Within N12, ordered CuGaS$_{0.5}$Te$_{1.5}$ (C2) (+2% biaxial strain in (001), no Poisson relaxation) is found to have a ΔE vs. the undeformed cell of 6.962 meV per atom and an average in-plane stress (tensile positive) of 2.403 GPa.
BeS (P-3m1) (-3% biaxial strain in (0001), no Poisson relaxation) was studied in PBEsol+D3(BJ), where its ΔE vs. the undeformed cell equals 20.09 meV per atom and its average in-plane stress (tensile positive) equals -7.731 GPa.
ordered In$_{0.4}$Ga$_{0.6}$As$_{0.4}$Sb$_{0.6}$ (R3m) (ε$_{biax}$ = +1.6% in the (0001) plane) was studied in GAM, where its ΔE vs. the undeformed cell equals 3.884 meV per atom and its average in-plane stress (tensile positive) equals 1.309 GPa.
Within MACE-MPA-0 (machine-learned potential), SrBiBS$_{4}$ (C2/m) (+2.4% biaxial strain in (100), no Poisson relaxation) is found to have a ΔE vs. the undeformed cell of 5.612 meV per atom and an average in-plane stress (tensile positive) of 1.451 GPa.
Within MACE-MPA-0+D3(BJ) (machine-learned potential), Mg2Hg6S5Se3 (P3m1) (+1.2% biaxial strain in the (11-20) plane) is found to have a ΔE vs. the undeformed cell of 1.511 meV per atom and an average in-plane stress (tensile positive) of 0.783 GPa.
SnGeBi4Te8 (Cm) (+1.5% uniaxial strain along [010]) was studied in MACE-MPA-0+D3(BJ) (machine-learned potential), where its ΔE vs. the undeformed cell equals 0.791 meV per atom and its applied uniaxial stress (σ > 0 for tension) equals 0.518 GPa.
Within PET-OMat-S (machine-learned potential), CaIrSn (P4/nmm) (+3% biaxial strain in (001), no Poisson relaxation) is found to have a ΔE vs. the undeformed cell of 21.79 meV per atom and an average in-plane stress (tensile positive) of 4.463 GPa.
SnGe$_{4}$Si$_{7}$ (Cm) (ε$_{biax}$ = -2% in the (010) plane) was studied in GFN1-xTB (tight binding), where its ΔE vs. the undeformed cell equals 8.752 meV per atom and its average in-plane stress (tensile positive) equals -2.904 GPa.
ordered Mg$_{0.75}$Cd$_{0.25}$Te$_{0.25}$S$_{0.75}$ (R3m) (uniaxial strain ε = -0.5% along [11-20]) was studied in PBEsol, where its ΔE vs. the undeformed cell equals 0.090 meV per atom and its applied uniaxial stress (σ > 0 for tension) equals -0.227 GPa.
Within r²SCAN+D3(BJ), ordered In$_{0.5}$Ga$_{0.5}$S$_{0.25}$Te$_{0.75}$ (P3m1) (ε$_{biax}$ = -1.5% in the (0001) plane) is found to have a ΔE vs. the undeformed cell of 3.899 meV per atom and an average in-plane stress (tensile positive) of -1.392 GPa.
ZnTiO$_{3}$ (P-1) (ε$_{biax}$ = -1% in the (001) plane) was studied in r2SCAN, where its ΔE vs. the undeformed cell equals 1.113 meV per atom and its average in-plane stress (tensile positive) equals -1.266 GPa.
Within MACE-MPA-0+D3(BJ) (machine-learned potential), Al$_{6}$Se$_{5}$S (P3m1) (ε$_{biax}$ = +3% in the (0001) plane) is found to have a ΔE vs. the undeformed cell of 13.28 meV per atom and an average in-plane stress (tensile positive) of 2.607 GPa.
Within r²SCAN+D3(BJ)+SOC, Ag$_{2}$HgGeTe$_{4}$ (I-4) (+1.5% biaxial strain in (001), no Poisson relaxation) is found to have a ΔE vs. the undeformed cell of 4.082 meV per atom and an average in-plane stress (tensile positive) of 1.335 GPa.
LaAuSe2 (Pnnm) (-4.5% biaxial strain in the (010) plane) was studied in r²SCAN+SOC, where its ΔE vs. the undeformed cell equals 12.57 meV per atom and its average in-plane stress (tensile positive) equals -1.626 GPa.
Within PBEsol, wurtzite BeO (P6$_{3}$mc) (shear strain of +5.4% between the [11-20] and [0001] directions) is found to have a ΔE vs. the undeformed cell of 8.579 meV per atom and a shear stress component of 7.359 GPa.
Within PET-OMat-S (machine-learned potential), ordered Mg$_{0.5}$Zn$_{0.5}$O (P-4m2) (ε$_{biax}$ = -4.5% in the (001) plane) is found to have a ΔE vs. the undeformed cell of 20.31 meV per atom and an average in-plane stress (tensile positive) of -6.162 GPa.